Task: estimate the a learned potential, on slabs that it relaxed and DFT didn't result for Sc₇SbS₅ [Cmcm, #63] (face: (0 0 1)).
Answer: ⟨γ⟩_Wulff (MLIP-relaxed slabs, not DFT-relaxed) 1.04 J m-2, area fraction of the dominant facet family in the Wulff shape (MLIP-relaxed slabs, no DFT relaxation) 57 %, flatness of the equilibrium crystal shape from slabs relaxed with a machine-learning potential rather than DFT 1.016, Wulff shape elongation (MLIP-relaxed slabs, no DFT relaxation) 1.21, Wulff particle sphericity Ψ (surface slabs relaxed by a machine-learning force field, not DFT) 0.89 and {001} contribution to the surface area of the equilibrium crystal shape (ECS), from slabs optimized with an ML potential rather than DFT 7 %

Task: estimate the a learned potential, on slabs that it relaxed and DFT didn't result for KLaHf₂Au₄Ga₄ [P6̄m2, #187].
Answer: ⟨γ⟩_Wulff (MLIP-relaxed slabs, not DFT-relaxed) 0.98 J m-2, area fraction of the dominant facet family in the Wulff shape (MLIP-relaxed slabs, no DFT relaxation) 50 %, flatness of the equilibrium crystal shape from slabs relaxed with a machine-learning potential rather than DFT 2.58, Wulff shape elongation (MLIP-relaxed slabs, no DFT relaxation) 1 and Wulff particle sphericity Ψ (surface slabs relaxed by a machine-learning force field, not DFT) 0.81